At the rMS-RPBEl level, LaIr2GeSi in I4mm shows a volume of the conventional unit cell of 179.4 Å³ and a number of formula units Z of 2.
According to DFT (PBE), HfSnS4 in I41/a has a volume of the conventional unit cell (24 atoms) of 510.8 Å³ and a volume per atom of 21.28 Å³.
At the DFT-LDA level, 1T-PdSe2 shows a volume of the conventional unit cell of 56.11 Å³, a number of atoms in the cell of 3 and a volume per atom of 18.70 Å³.
At the rVV10 level, AgC2Se2O6F6 in P-1 shows a volume of the conventional unit cell (17 atoms) of 259.1 Å³.
At the PBE0 level, monoclinic NiP2 in C2/c shows a volume of the conventional unit cell of 176.0 Å³ and a number of formula units Z of 4.
At the DFT (PBEsol) level, TlPbI2Br in Pmmm shows a volume of the conventional unit cell of 203.6 Å³ and a number of formula units Z of 1.
According to r2SCAN meta-GGA, LaPd5P in P4/mmm has a volume of the conventional unit cell of 120.0 Å³ and a number of formula units Z of 1.
At the r2SCAN meta-GGA level, Ni3Si in Pm-3m shows a volume of the conventional unit cell (Z = 1) of 41.60 Å³.
According to DFT (PBEsol), ordered Zn0.75Cd0.25Se in Amm2 has a volume of the conventional unit cell of 399.4 Å³, a number of atoms in the cell of 16 and a volume per atom of 24.96 Å³.
According to MACE-MPA-0 (machine-learned potential), MnHg2Pb2 in Fmmm has a volume of the conventional unit cell of 555.1 Å³, a number of formula units Z of 4 and a volume per atom of 27.75 Å³.
At the r2SCAN meta-GGA level, Hf5N4 in I4/m shows a volume of the conventional unit cell of 231.2 Å³, a number of formula units Z of 2 and a volume per atom of 12.85 Å³.
According to r2SCAN meta-GGA, MnFe4SiB2 in I4/mcm has a volume of the conventional unit cell of 315.8 Å³, a number of formula units Z of 4 and a volume per atom of 9.870 Å³.
At the DFT (PBEsol) level, Ba2Mg3Ge in R-3m shows a volume of the conventional unit cell (hexagonal axes) of 517.8 Å³ and a number of formula units Z of 3.
At the HISS level, MgNi2Al in P4/mmm shows a volume of the conventional unit cell (Z = 1) of 50.54 Å³.
At the DFT (PBEsol) level, ZnTiO3 in C2/m shows a volume of the conventional unit cell (20 atoms) of 230.8 Å³ and a volume per atom of 11.54 Å³.
At the PBE+D3(BJ) level, PtSn2S6 in P-3m1 shows a volume of the conventional unit cell of 187.0 Å³ and a number of atoms in the cell of 9.